Y2SeS (space group R-3m) by r²SCAN => elastic constant (C11) 143 GPa, elastic constant (C12) 55.9 GPa, elastic constant (C13) 65.6 GPa, elastic constant (C33) 133 GPa, elastic constant (C44) 68.7 GPa, elastic constant (C14) 31.9 GPa
monoclinic GeV₃O₉ (space group Cc, no. 9) by r2SCAN+U => elastic constant (C11) 87.0 GPa, elastic constant (C12) 42.3 GPa, elastic constant (C13) 15.6 GPa, elastic constant (C22) 114 GPa, elastic constant (C23) 39.2 GPa, elastic constant (C33) 82.1 GPa